Calculated properties

At the HSE06, on the structure from r2SCAN level, chalcopyrite CuAlTe2 shows a high-frequency dielectric constant (HSE06) of 7.81.
According to HSE06, on the structure from r2SCAN, π-GdBO3 in C2/c has a high-frequency dielectric constant (HSE06) of 3.32.